According to r²SCAN, Li4Br3Cl [Pmn21] has an energy above hull of 2 meV/atom, a cohesive energy of 3.27 eV/atom and a density of 2.64 g/cm³.
At the PBEsol level, Ti5Al4 [P63/mcm] (on the lattice of Zr5Al4) (remark: doubtful) shows a magnetic moment of 0.07 μB/atom.
At the r²SCAN+rVV10 shifted to the HSE06 gap level, Cs$_{2}$CaCe$_{2}$Se$_{6}$ [C2/m, monoclinic] shows a theoretical onset above band gap of 0.12 eV, an onset of direct absorption at 10 per μm of 2.28 eV, a direct absorption at 589 nm of 0.12 per μm and an efficiency of an ideal solar cell 0.5 μm thick by direct absorption of 18.3 %.
At the r²SCAN level, RbAg$_{2}$Hg$_{2}$F$_{7}$ [Immm, orthorhombic] shows a volume of 17.4 Å³/atom.